Task: estimate the DFT (r2SCAN) result for tetragonal Ba₂YCu₃O₆ (P4/mmm).
Answer: E_f -2.1 eV per atom

Q: What does DFT (r2SCAN) give for monoclinic Nb₄RhPt₃ (C2/m)?
A: The imaginary dielectric function ε2 (interband only) at 0.5 eV is 23, the imaginary dielectric function ε2 (interband only) at 0.75 eV is 17, the imaginary dielectric function ε2 (interband only) at 1 eV is 23, the imaginary dielectric function ε2 (interband only) at 1.25 eV is 30, the imaginary dielectric function ε2 (interband only) at 1.5 eV is 38 and the imaginary dielectric function ε2 (interband only) at 2 eV is 34.

Q: What does r²SCAN+SOC give for orthorhombic Cs₂SiAs₂ (Ibam)?
A: The intrinsic thermopower at 900 K with a scattering rate proportional to the density of states is 464 μV/K.

Task: estimate the r²SCAN+rVV10 result for P-3m1 Ta₂C(10-10) on Cm B₄C(010).
Answer: closest atomic contact across the interface 2.15 Å and interface dipole potential step ΔV -0.47 eV

Q: What does hybrid DFT (HSE06) give for P substituting for O in Ra2LuMoO6 (I4/mmm) (1 in 18)?
A: The density of states within about 0.4 eV of the Fermi energy is 0.266 states/eV per atom.

Task: estimate the r²SCAN+rVV10 with HSE06 band edges result for a film of Pt(001) on ZrO₂(−111) (baddeleyite type).
Answer: Schottky barrier to the conduction band 2.29 eV

Task: estimate the DFT (r2SCAN) result for cubic LiPdAl₂ (Fm-3m).
Answer: Li–Al nearest-neighbor distance 2.63 Å and Pd–Al nearest-neighbor distance 2.63 Å

Q: What does DFT (r2SCAN) give for orthorhombic CeNiGa₂ (Cmmm)?
A: The mean Bader charge on cerium atoms is 1.47 e, the mean Bader charge on nickel atoms is -0.66 e and the mean Bader charge on gallium atoms is -0.40 e.